Calculated properties

With PET-OMAD-S (machine-learned potential), we obtain for Hg4Te3S in P-43m a volume of the unit cell (8 atoms) of 257.3 Å³ and a volume per atom of 32.17 Å³.
Calculations on Sr3Ir in Pnma with rev-vdW-DF2 yield a volume of the unit cell (16 atoms) of 548.0 Å³.
Calculations on tetragonal In₅PtHf in P4/mmm with MS-B86bl yield a volume of the unit cell (7 atoms) of 154.4 Å³.
Calculations on rhombohedral ScCl in R-3m with rev-vdW-DF2 yield a volume of the unit cell (hexagonal axes) of 274.8 Å³, a number of formula units Z of 6 and a volume per atom of 22.90 Å³.
Calculations on cubic CoMnSb in P-43m with r²SCAN yield a volume of the unit cell of 202.1 Å³, a number of formula units Z of 4 and a volume per atom of 16.84 Å³.
With HSE06+D3, we obtain for trigonal Hg₂GaB₃C₁₆N₁₆ in P3m1 a volume of the unit cell (38 atoms) of 666.5 Å³.
With EAM (force field), we obtain for tetragonal Co₈Pt in I4/mmm a volume of the unit cell of 205.9 Å³ and a number of atoms in the cell of 18.
Calculations on NiSe in P42/mmc with PET-OMat-S (machine-learned potential) yield a volume of the unit cell of 75.14 Å³ and a number of atoms in the cell of 4.
With r²SCAN, we obtain for orthorhombic Pb₃Ni in Pnma a volume of the unit cell (Z = 4) of 390.9 Å³.
Calculations on GaAlAs2 in P3m1 with SevenNet-0 (machine-learned potential) yield a volume of the unit cell of 94.82 Å³, a number of atoms in the cell of 4 and a volume per atom of 23.70 Å³.
Calculations on tetragonal SnSc₂Mg in P4/mmm with GGA-PBEsol yield a volume of the unit cell of 86.31 Å³ and a number of atoms in the cell of 4.
With PET-OMat-S (machine-learned potential), we obtain for orthorhombic Al₂CuCo in Cmme a volume of the unit cell of 200.3 Å³, a number of atoms in the cell of 16 and a volume per atom of 12.52 Å³.